{"formula": "ordered Sn0.25Ge0.75S2", "sg": "C2", "xc": "WC", "remark": "doubtful: it includes the strain energy of another functional's geometry", "energy of mixing from GeS2 and SnS2 in the I-42d structure [meV/atom]": -0.656}